Computed values

compound & space group & functional & unit cell volume (24 atoms) [Å³] \\
\hline
In$_5$GaSe$_6$ & Cm & DFT (LDA) & 650.1 \\